{"formula": "tetragonal Al6 Mo1 V1", "sg": "#123", "xc": "PBEsol", "remark": "without LO-TO splitting", "highest-frequency Γ mode without LO–TO splitting [1/cm]": 389}